r2SCAN gives chalcopyrite BeSiN₂(102) surface a surface energy σ of 2.86 J m-2.
r2SCAN+rVV10 gives the (112) surface of AuInI4 [I-4] a surface energy σ of 0.15 J m-2.
WC gives Na₃BrI₂(110) surface [I4/mmm, #139] (d_slab = 12.6 Å) (remark: doubtful: it includes the strain energy of another functional's geometry) a surface energy σ of 0.12 J m-2.
r2SCAN predicts that the (112) surface of BeMoO4 [F-43m] has a surface energy σ of 0.35 J m-2.
r2SCAN gives the (001) surface of Pb4La2O7 [P-1] a surface energy σ of 0.05 J m-2.
r2SCAN+rVV10 predicts that K₄ZnSe₃(110) surface [P2₁/m, #11] has a surface energy σ of 0.32 J m-2.
r2SCAN+rVV10 predicts that CsIn₂SbAs(101̄4) surface [R3̄m, #166] has a surface energy σ of 0.26 J m-2.
r2SCAN gives Mn₂CrO₆(101) surface [P4₂/mnm, #136] a surface energy σ of 1.54 J m-2.
PBEsol gives TlS(331) surface [Fm3̄m, #225] a surface energy σ of 0.27 J m-2.
r2SCAN predicts that the (121) surface of V3O4 [P2/c] (remark: may be polar) has a surface energy σ of 1.22 J m-2.
r2SCAN+rVV10 predicts that CdIn₄Sb₄S(112̄6) surface [R3m, #160] has a surface energy σ of 0.64 J m-2.
GAM predicts that CoPt₂(110) surface [I4/mmm, #139] (d_slab = 3.8 Å) (remark: doubtful: it includes the strain energy of another functional's geometry) has a surface energy σ of 1.94 J m-2.
r2SCAN+rVV10 gives Ga₂SnTe(116) surface [I4̄2d, #122] a surface energy σ of 0.65 J m-2.
r2SCAN predicts that Fe₈Ga₂Sn(112) surface [C2/m, #12] has a surface energy σ of 1.69 J m-2.
r2SCAN predicts that Lu₆TcO₁₂(0001) surface [R3̄, #148] has a surface energy σ of 0.90 J m-2.
r2SCAN predicts that Ga₂AlAsSe₃(100) surface [P1, #1] has a surface energy σ of 0.45 J m-2.
r2SCAN+rVV10 predicts that the (110) surface of NaBiTc2O6 [Pmn21] has a surface energy σ of 1.75 J m-2.
r2SCAN gives the (001) surface of Ti2P [Pnma] a surface energy σ of 2.09 J m-2.
r2SCAN+rVV10 gives the (213) surface of Be2SnGeP4 [I-4] a surface energy σ of 1.27 J m-2.
r2SCAN+rVV10 predicts that Ba₂SiSe₄(101̄) surface [P2₁/m, #11] (terminated by Ba over Se) has a surface energy σ of 0.37 J m-2.
r2SCAN gives TiSi2-type RuAl₂(001) surface a surface energy σ of 2.07 J m-2.
r2SCAN predicts that Zr₂Ti₃Ge₄(101) surface [Pnma, #62] has a surface energy σ of 1.86 J m-2.
r2SCAN predicts that Mg₈Zn₃GaSe₁₂(100) surface [Cm, #8] has a surface energy σ of 0.43 J m-2.
r2SCAN+rVV10 predicts that C₁₆H₃₆Ag₂N₄O₅(201̄) surface [C2, #5] (terminated by H over H and CH₅N) has a surface energy σ of 0.15 J m-2.
r2SCAN predicts that the (100) surface of Th2C3 [I-43d] has a surface energy σ of 1.38 J m-2.
r2SCAN predicts that Ba₂Ca₂Ni₃C₅(001) surface [C2/m, #12] (terminated by Ba over C) has a surface energy σ of 0.57 J m-2.
r2SCAN gives Ba₃P₆O₆N₈(112̄1) surface [P3̄, #147] a surface energy σ of 0.92 J m-2.
PET-OMAD-S (machine-learned potential) gives La₃Al₂Sn₂(010) surface [Immm, #71] (d_slab = 6.8 Å) a surface energy σ of 0.84 J m-2.
r2SCAN predicts that Y₂ThSiON₄(110) surface [Cmc2₁, #36] has a surface energy σ of 1.14 J m-2.
HSEsol gives VMo₄GeSi₂(101) surface [I4/mcm, #140] (d_slab = 6.5 Å) (remark: doubtful: it includes the strain energy of another functional's geometry) a surface energy σ of 2.56 J m-2.
r2SCAN+rVV10 predicts that InAsTe₃(112̄0) surface [R3m, #160] has a surface energy σ of 0.40 J m-2.
r2SCAN gives beta-BaZn₂As₂(103) surface [I4/mmm, #139] a surface energy σ of 0.46 J m-2.